Computed values

* orthorhombic Ta9MnFe10Sb10 [Pmm2, orthorhombic]: r²SCAN unit cell volume 519.0 Å³, number of formula units Z 1
* MgLi2SnSe4 [I-4]: GGA-PBEsol unit-cell volume 406.4 Å³, number of formula units Z 2
* MgZnSnF6 [P312]: r²SCAN unit cell volume 123.9 Å³, number of atoms in the cell 9
* trigonal In4GaYN6 [P3, trigonal]: SevenNet-l3i5+D3(BJ) (machine-learned potential) unit cell volume (Z = 1) 183.3 Å³
* tetragonal SrLaNiRuO4 [I-4m2, tetragonal]: r²SCAN+U unit cell volume 219.4 Å³, number of atoms in the cell 16
* tetragonal LiRh8CuIn10 [P4/m, tetragonal]: r²SCAN+rVV10 unit-cell volume 328.2 Å³, number of atoms in the cell 20
* tetragonal RbReO4 [I41/a, tetragonal]: PET-MAD-S 1.6 (machine-learned potential) unit cell volume (Z = 4) 443.9 Å³, volume per atom 18.49 Å³
* cubic ordered Zn2Ga0.5Al0.5 [F-43m, cubic]: r²SCAN conventional cell volume 375.4 Å³, number of atoms in the cell 24
* alpha-CO: rev-vdW-DF2 conventional cell volume 168.5 Å³, number of atoms in the cell 8, volume per atom 21.06 Å³
* orthorhombic TiSn7O16 [Immm, orthorhombic]: r²SCANh unit cell volume (48 atoms) 564.0 Å³, volume per atom 11.75 Å³
* orthorhombic RbK5NiBi5 [Pmmn, orthorhombic]: GGA-PBE unit cell volume (Z = 2) 1012 Å³
* trigonal Co2Cu7Sn3 [P3m1, trigonal]: SevenNet-0 (machine-learned potential) unit cell volume (12 atoms) 168.0 Å³
* C6Cl8O4 [P-1]: SevenNet-0+D3(BJ) (machine-learned potential) (remark: doubtful: it relaxed to a cell whose proportions differ from the given one's by over 8%) unit cell volume 361.7 Å³, number of formula units Z 1
* LiMgPt2 [Fm-3m]: r²SCAN cell volume (16 atoms) 225.4 Å³
* orthorhombic Nb7B6C3 [Cmmm, orthorhombic]: r²SCAN volume of the unit cell 337.6 Å³, number of formula units Z 2
* cubic LuTiO2 [Fm-3m, cubic]: r²SCAN unit cell volume (16 atoms) 170.6 Å³